According to r²SCAN, IrCoAgAl (F-43m, cubic) (remark: another spin order may be lower) has a net magnetic moment of 1.72 μB/formula unit.
According to OFR2, Fe6ZnGe (P4/mmm, tetragonal) (remark: another spin order may be lower) has a net magnetic moment of 14.17 μB/formula unit.
At the LAK level, KFeO3 (R-3) shows a net magnetic moment of 0.00 μB/formula unit.
According to r²SCAN, Zr3V2Si3C (P63/mcm) has a net magnetic moment of 0.00 μB/formula unit.